When Ba3CaSe4 (Cmmm) is calculated with r2SCAN+rVV10, the √⟨u²⟩ per Cartesian component for Ba at 0 K is 0.039 Å, the √⟨u²⟩ per Cartesian component for Ca at 0 K is 0.057 Å and the √⟨u²⟩ per Cartesian component for Se at 0 K is 0.046 Å.
When SnFe5 (No. 164) is calculated with r2SCAN+rVV10, the bulk elastic modulus is 155 GPa.
We ran r2SCAN+rVV10 on Ba3P4(110) deposited on cubic zinc sulfide (100) and found that its interfacial work of separation is 0.86 J/m2, its shortest interfacial contact distance is 2.25 Å and its interface dipole (ID) is -1.65 eV.
When MgLi2Cl2Br2 (No. 65) is calculated with r2SCAN+D4 (remark: doubtful), the directional harmonic mean hole mass ⟨1/m_h*⟩⁻¹ is 0.907 m_e.
We ran DFT (r2SCAN) on WTaSi4(211) surface (No. 123) and found that its workfunction is 4.56 eV.
We ran BEEF-vdW on Ag4Hg (Immm) and found that its density of states N(E) averaged over approximately E_F ± 0.2 eV is 0.294 states/eV per atom.
We ran DFT (r2SCAN) on CaSO4 (No. 88) and found that its S 3p electron count per atom (filled states) is 1.2, its mean energy of the filled sulfur 3p states measured from the valence band edge is -6.25 eV, its O 2p electron count per atom (filled states) is 5.0 and its mean energy of the filled oxygen 2p states measured from the valence band edge is -2.87 eV.
When SnAl4Ag3Sr2 (No. 115) is calculated with DFT (r2SCAN), the volume-normalised absorption cross-section of a small spherical particle in water over 400–700 nm is 18 μm²/μm³ and the volume-normalised absorption cross-section of a small spherical particle in water over 700–1350 nm is 7.2 μm²/μm³.
We ran DFT (r2SCAN) on La11In6Ge4 (I4/mmm) and found that its crystallographic density D_x is 6.54 g/cm³.
We ran hybrid DFT (HSE06) on Co2CaBP (No. 107) and found that its density of states N(E) averaged over approximately E_F ± 0.2 eV is 0.204 states/eV per atom.
We ran DFT (r2SCAN) on KTiCO7P (No. 4) and found that its formation energy relative to the convex hull is 24 meV per atom, its E_coh is 5.74 eV per atom and its crystallographic density D_x is 2.62 g/cm³.
When 1T-HfTe2 (No. 164) is calculated with r2SCAN+D4, the plasma frequency maximized over polarization directions is 1.08 eV, the product of bulk resistivity and electron mean free path is 214.4 10⁻¹⁶ Ω m², the product of bulk resistivity and mean free path along the most favourable axis is 158.5 10⁻¹⁶ Ω m² and the (ρλ)_max (worst axis) is 729.4 10⁻¹⁶ Ω m².